Computed values

When In5P2As2Sb in Imm2 is calculated with r²SCAN, the softest optical mode frequency at q = 0 (negative if unstable) is 37.80 cm-1, the linear CTE α_avg (300 K) is 4.490 10⁻⁶/K, the macroscopic Grüneisen parameter at 300 K is 0.574, the C_p at 300 K is 234.8 J/(mol K) and the entropy at 298.15 K is 375.9 J/(mol K).